{"compound": "monoclinic Ba2 In1 La1 Se4", "space_group": "P2/m", "system": "(10-1) face, outermost layer a half layer of BaIn, subsurface Se, from the bulk band edges", "method": "HSE06", "surface electron affinity [eV]": 3.07}
{"compound": "monoclinic Ba1 O4 Te1", "space_group": "P21/c", "system": "(100) face, outermost layer O, subsurface Ba, from the bulk band edges", "method": "HSE06", "surface electron affinity [eV]": 1.89}
{"compound": "tetragonal Mg1 Te1", "space_group": "P42/mnm", "system": "(001) face, outermost layer Mg1 Te1, subsurface Mg1 Te1, from the bulk band edges", "method": "r²SCAN+rVV10", "surface electron affinity [eV]": 2.77}
{"compound": "orthorhombic O3 Ti2", "space_group": "Immm", "system": "(011) face, outermost layer O, subsurface Ti, O and Ti, from the bulk band edges", "method": "r²SCAN+U", "surface electron affinity [eV]": 2.89}